First-principles data

Within PBEsol+SOC, NbPt2 (space group Immm, orthorhombic) is found to have a λ of 0.40, a relative contribution of the three lowest phonon branches to λ of 36 %, a superconducting T_c of 0.28 K, a superconducting Tc from anisotropic theory of 0.36 K, a Tc (McMillan) of 0.31 K and an Allen–Dynes T_c of 0.32 K. Within PBEsol, Fe4Ir2GaSi (space group P-4m2) is found to have an EPC constant λ for minority-spin electrons of 0.35 and a λ_tr (minority spin) of 0.39.